crystal  method  phonon entropy S_ph(50 K) [J/(mol K)]  phonon entropy S_ph(100 K) [J/(mol K)]  phonon entropy S_ph(200 K) [J/(mol K)]  phonon entropy S_ph(298 K) [J/(mol K)]  phonon entropy S_ph(600 K) [J/(mol K)]  phonon entropy S_ph(1000 K) [J/(mol K)]
P3-VNaS₂  r2SCAN  6.4  29.2  76.4  110.8  177.2  227.6